DFT results

NiIr8 in I4/mmm | r2SCAN | net magnetic moment μ: 0.00 Bohr magnetons per atom